DFT results

LDA gives PdNiGe₂ in Pmn2₁ a unit cell volume (Z = 2) of 113.2 Å³. GGA-PBE predicts that cubic perovskite BaMoO3 in Pm-3m has a unit cell volume (Z = 1) of 66.85 Å³. GGA-PBEsol predicts that Ba₂PbSnO₆ in Fm3̄m has a unit cell volume of 594.2 Å³, a number of atoms in the cell of 40 and a volume per atom of 14.86 Å³. AM05 predicts that Cu₂TeS in Cmc2₁ has a unit cell volume of 317.4 Å³, a number of formula units Z of 4 and a volume per atom of 19.84 Å³. r2SCAN+U gives LuBi3O6 in P-1 a unit cell volume of 690.8 Å³ and a number of atoms in the cell of 40. r²SCAN predicts that Ga₄SnS₇ in Pmn2₁ has a unit cell volume (Z = 2) of 576.7 Å³ and a volume per atom of 24.03 Å³. r2SCAN+rVV10 gives Ba₄GaI₂Br in P2/m a unit cell volume (Z = 1) of 329.4 Å³. MACE-MPA-0 (machine-learned potential) predicts that Cs₂ThBr₆ in Fm3̄m has a unit cell volume (36 atoms) of 1562 Å³. optB88-vdW predicts that IrRu₇ in Fm3̄m has a unit cell volume of 444.7 Å³ and a number of formula units Z of 4. GGA-PBE gives β-gallium(III) nitride a unit cell volume (8 atoms) of 94.14 Å³. rigid-ion Morse (force field) gives CaSnO3 in R-3 a unit cell volume (hexagonal axes, Z = 6) of 401.2 Å³. BEEF-vdW gives Zr₄N₃ in C2/m a unit cell volume of 195.8 Å³ and a number of formula units Z of 2. SevenNet-0 (machine-learned potential) gives CaScInO4 in Cmc21 a unit cell volume (28 atoms) of 352.7 Å³. PBE+D3(BJ) predicts that 1T-hafnium disulphide in P3̄m1 has a unit cell volume of 64.53 Å³ and a number of atoms in the cell of 3. r²SCAN gives RuIrCuPt in P4mm a unit cell volume (Z = 1) of 54.75 Å³ and a volume per atom of 13.69 Å³. LDA gives rock salt strontium selenide in Fm3̄m a unit cell volume of 229.6 Å³ and a number of atoms in the cell of 8. AM05 predicts that Ru₄GeSn₃ in R3 has a unit cell volume (hexagonal axes) of 386.5 Å³ and a number of formula units Z of 3. r²SCAN gives CsAcMgPoTe₂ in Cmcm a unit cell volume (24 atoms) of 1074 Å³. r²SCAN gives HfTa₂ in P6̄2m a unit cell volume (Z = 2) of 117.4 Å³. r²SCAN predicts that PrMgNi4 in F-43m has a unit cell volume of 351.6 Å³, a number of atoms in the cell of 24 and a volume per atom of 14.65 Å³. r²SCAN gives Li₂Cd₂Zn in P4/m a unit cell volume of 170.4 Å³, a number of atoms in the cell of 10 and a volume per atom of 17.04 Å³. GGA-PBEsol predicts that hexagonal cobalt monosulfide has a unit cell volume (4 atoms) of 47.55 Å³ and a volume per atom of 11.89 Å³. PBEsol+D3(BJ) predicts that CsAu₃S₂ in P3̄m1 (remark: doubtful: it relaxed to a cell whose proportions differ from the given one's by over 8%) has a unit cell volume (Z = 1) of 151.3 Å³ and a volume per atom of 25.22 Å³. HSE predicts that Ba₅BiSbO₂ in Cm has a unit cell volume (Z = 2) of 623.1 Å³. GGA-PBEsol gives Ti₄C₃ in Cmmm a unit cell volume of 157.3 Å³ and a number of formula units Z of 2. GGA-PBEsol predicts that Na2MnGe2Se6 in I4/mcm has a unit cell volume of 1115 Å³ and a number of formula units Z of 4. HSE predicts that cesium hexafluoroaurate in R3̄m has a unit cell volume (hexagonal axes) of 474.2 Å³ and a number of atoms in the cell of 24. r²SCAN gives Sc₆SbSe₃ in P2₁/m a unit cell volume (20 atoms) of 447.4 Å³. r²SCAN gives beta-Zn2V2O7 in C2/m a unit cell volume (22 atoms) of 266.6 Å³. r2SCAN+U+rVV10 gives NbVO5 in P4/n a unit cell volume (Z = 2) of 178.8 Å³. GGA-PBE predicts that Mn₂₀Al₃B₆ in Fm3̄m has a unit cell volume of 1191 Å³ and a number of atoms in the cell of 116. rVV10 predicts that Mn₂AsBr in P3m1 has a unit cell volume (Z = 1) of 94.08 Å³.